First-principles data

Task: estimate the r2SCAN with HSE06 band edges result for a Nb/CdS(000-1) stack (remark: this method failed a lab check: a barrier's change between two contacts on one III–V crystal; this method failed a lab check: a barrier's change between two nitrides or other such compounds on Si or Ge).
Answer: n-type SBH 0.22 eV and p-type SBH 1.95 eV

Q: What does r2SCAN+rVV10 with HSE06 band edges give for the Mo(110)/1L ZrS<sub>2</sub> contact (remark: the sheet didn't stay whole; this method failed a lab check: a barrier's change between two contacts, against spectra)?
A: The n-type SBH is 0.642 eV and the p-type SBH is 1.34 eV.

Q: What does r2SCAN+rVV10 with HSE06 band edges give for Pm-3m HfIr3(100) on Amm2 BaTiO3(100) (remark: this method failed a lab check: a barrier's change between two metals on one substrate)?
A: The n-type SBH is 0.417 eV and the p-type SBH is 3.10 eV.

Task: estimate the r2SCAN+rVV10 with HSE06 band edges result for a Cu(111) [Fm-3m] contact on LiNbO<sub>3</sub>(11-20) [R3c] (remark: this method failed a lab check: a barrier's change between two metals on one substrate).
Answer: n-type SBH 0.897 eV and p-type SBH 4.14 eV